{"formula": "MoZn9", "sg": "#164", "xc": "PBEsol, Reuss's bound at 300 K", "bulk modulus in the Reuss approximation at 300 K calculated with the PBEsol functional [GPa]": 104.3}